Computed values

| Crystal | Symmetry | Case | Functional | RPBE ΔE_ads(*C) [eV] |
|---|---|---|---|---|
| U3TiGe5 | P63/mcm | (10-10) surface | RPBE | 2.05 |